Simulation summary

At the PET-MAD-S 1.6 (machine-learned potential) level, MoNbTaSi6 (space group P2, No. 3) shows a conventional cell volume (Z = 1) of 125.6 Å³. According to r2SCAN+rVV10, Ni2In3 (space group Immm, No. 71) has a unit cell volume of 178.1 Å³ and a number of atoms in the cell of 10. According to DFT (r2SCAN), CdB4Sn (space group Pmmm, No. 47) has a unit cell volume (6 atoms) of 70.34 Å³. According to CHGNet 0.3.0 (machine-learned potential), lithium uranate (Li2UO4) (space group I4/mmm, No. 139) has a conventional cell volume (Z = 2) of 198.0 Å³ and a volume per atom of 14.14 Å³.